r2SCAN+rVV10 shifted to the HSE06 gap gives ZnMnAl4Se8 [P-4] a n(E ⊥ c) at 589 nm of 2.47 and a refractive index n in the crystallographic c direction at λ = 589 nm of 2.46.